First-principles data

According to the Bethe-Salpeter equation for an X-ray absorption spectrum (on r2SCAN's bands), (XeF2)(N2O4) (P-1) has a BSE absorption cross-section at the first F K-edge peak of 2.68 Mb.